Computed values

With r2SCAN+rVV10, we obtain for ZrDy2Tl2Se6 (C2/m) a volume of the conventional unit cell (22 atoms) of 646.1 Å³.
Calculations on CoTe2O5 (P-421m) with r2SCAN+U yield a volume of the conventional unit cell (16 atoms) of 283.8 Å³ and a volume per atom of 17.74 Å³.
With DFT-PBEsol, we obtain for CuCo3O (Pm-3m) a volume of the conventional unit cell (Z = 1) of 51.06 Å³ and a volume per atom of 10.21 Å³.
With PBE+U, we obtain for LiCrGe2O6 (P21/c) a volume of the conventional unit cell (40 atoms) of 451.6 Å³.
Calculations on L12 TiCo3 (Pm-3m) with DFT-PBE yield a volume of the conventional unit cell (4 atoms) of 46.84 Å³.
Calculations on La2S2Se (R-3m) with r2SCAN+D3(BJ) yield a volume of the conventional unit cell (hexagonal axes) of 459.6 Å³ and a number of formula units Z of 3.
Calculations on SnIr2Nb3O (Fd-3m) with DFT (r2SCAN) yield a volume of the conventional unit cell (112 atoms) of 1730 Å³ and a volume per atom of 15.45 Å³.
Calculations on TaFeBa2O6 (P4/mmm) with DFT-PBE (remark: not the ground state) yield a volume of the conventional unit cell of 139.0 Å³ and a number of formula units Z of 1.
With DFT-PBE, we obtain for CuCa2O3 (Immm) a volume of the conventional unit cell of 153.4 Å³, a number of formula units Z of 2 and a volume per atom of 12.78 Å³.
With PBE+D3(BJ), we obtain for Hf2ZrS4Se2 (P3m1) a volume of the conventional unit cell of 202.5 Å³ and a number of atoms in the cell of 9.
With DFT-PBEsol, we obtain for Ti2SiMoC4 (C2/m) a volume of the conventional unit cell (16 atoms) of 153.4 Å³.
Calculations on TiWNb2O8 (Pm) with MACE-MPA-0 (machine-learned potential) yield a volume of the conventional unit cell (12 atoms) of 143.9 Å³.
With PBE+D3(BJ), we obtain for GeSiN2 (P3m1) a volume of the conventional unit cell of 52.76 Å³ and a number of atoms in the cell of 4.
With TM, we obtain for Zr4Ti (I4/m) a volume of the conventional unit cell of 217.7 Å³ and a number of atoms in the cell of 10.
Calculations on Ru3W (Pm-3m) with DFT-PBE yield a volume of the conventional unit cell (Z = 1) of 57.62 Å³.
Calculations on GaSm3O6 (Cmc21) with hybrid DFT (HSE06) yield a volume of the conventional unit cell (40 atoms) of 569.2 Å³.